With r2SCAN, we obtain for Zn5In [P4/mmm] (remark: elastically unstable) an elastic constant (C11) of 85.2 GPa, an elastic constant (C12) of 79.9 GPa, an elastic constant (C13) of 52.2 GPa, an elastic constant (C33) of 104 GPa, an elastic constant (C44) of -10.2 GPa and an elastic constant (C66) of 50.2 GPa.

Calculations on Ti2Pt9Zn [No. 123] with r2SCAN yield a permittivity at 633 nm (ε1) of 15 and a permittivity at 633 nm (ε2) of 45.

Calculations on InPSe3S [No. 1] with r²SCAN and r²SCAN+rVV10 yield a largest Pockels coefficient of 11.6 pm/V, a largest n3r of 189 pm/V and a largest n3r over the permittivity along the field of 19.9 pm/V.

With r²SCAN+rVV10, we obtain for the fcc Ni(100)/tetragonal SnF4(001) interface a shortest distance across of 2.03 Å and an interface dipole of -2.07 eV.

Calculations on BaNi4O8 [No. 166] with r²SCAN+U yield a net magnetic moment of 0.00 μB per atom.

Calculations on cubic InP(111)B/hexagonal WS2(0001) with r²SCAN+rVV10 with HSE06 band edges yield a valence offset (film less substrate) of 0.619 eV and a conduction offset (film less substrate) of 0.497 eV.

Calculations on SrY2Te4 [Pnma] with r²SCAN+rVV10 yield a volume of 34.1 Å³ per atom.

With r²SCAN+rVV10, we obtain for La4N [No. 221] a volume of 28.5 Å³ per atom.

Calculations on Rh8Zn5B4 [No. 65] with r2SCAN yield a nearest neighbours (Rh–B) of 2.12 Å, a nearest neighbours (Zn–Zn) of 2.47 Å and a nearest neighbours (Rh–Zn) of 2.57 Å.

Calculations on Al replacing Hf in cubic hafnium vanadate [No. 205] with DD-RSH-CAM (remark: further charges may be stable) yield a transition level above valence band (0/-1) of 2.37 eV and a transition level below conduction band (0/-1) of 3.71 eV.

Calculations on a (001)-oriented ErMn2Ge2 surface [No. 139] with r2SCAN yield a surface energy of 1.22 J/m².

Calculations on La4Mn5Si4O22 [No. 12] with r²SCAN+U yield a mean electron effective mass of 12.00 electron masses.